Calculated properties

1. BaPd2Sn2 in C2/m, +2.4% uniaxial strain along [100], other dimensions held: r2SCAN lowest zone-centre optic mode frequency (negative when imaginary) 49.86 cm^-1
2. ScRuCo2C in P4/mmm: HSE06 (remark: doubtful) lowest zone-centre optic mode frequency (negative when imaginary) 159.7 cm^-1
3. Rh5Ni in P4/mmm, uniaxial strain ε = +2% along [001]: MACE-MPA-0 (machine-learned potential) lowest zone-centre optic mode frequency (negative when imaginary) 90.01 cm^-1
4. CaMgAgY in F-43m: PBEsol lowest zone-centre optic mode frequency (negative when imaginary) 73.93 cm^-1